Calculated properties

Cu2SeTe2Ti (Cmc21) | MACE-MPA-0 (machine-learned potential) | volume: 22 Å³/atom
MoS2Se2W (P2/m) | r²SCAN+D3(BJ) | volume: 19 Å³/atom
C2SiZr (P3m1), +0.75% biaxial strain parallel to (0001) | GGA-PBEsol | volume: 13 Å³/atom
CaO2Zn (Pmmn) | r²SCAN | volume: 12 Å³/atom